compound & symmetry & functional & ab-plane hole mass [mₑ] & hole effective mass along the c axis [mₑ] \\
\hline
CsYMnCl6 & P312 & r²SCAN+U+rVV10 & 10 & 17 \\